DFT results

Formula & Space group & System & Theory & Result \\
\hline
InAgS2 & Pna2_1, no. 33 & substitutional magnesium on the indium site & r²SCAN with HSE06 band edges & unpaired electron number in the q = +1 state 0.00; unpaired electron number in the q = 0 state 1; unpaired electron number in the q = -1 state 0.00 \\
Hf3O3N2 & Cmcm, no. 63 & substitutional chromium on the hafnium site, 8f (0, 0.14, 0.56) & r²SCAN with HSE06 band edges & unpaired electron number in the q = +2 state 0.00; unpaired electron number in the q = +1 state 1; unpaired electron number in the q = 0 state 2; unpaired electron number in the q = -1 state 3; unpaired electron number in the q = -2 state 4 \\
m-ZrO2 & - & interstitial titanium atom & r²SCAN with HSE06 band edges & unpaired electron number in the q = +4 state 0.00; unpaired electron number in the q = +3 state 1; unpaired electron number in the q = +2 state 0.00; unpaired electron number in the q = +1 state 1; unpaired electron number in the q = -1 state 1; unpaired electron number in the q = -2 state 0.00 \\
high-pressure clinoenstatite (MgSiO3) & C2/c & Si vacancy & r²SCAN with HSE06 band edges & unpaired electron number in the q = -4 state 0.00 \\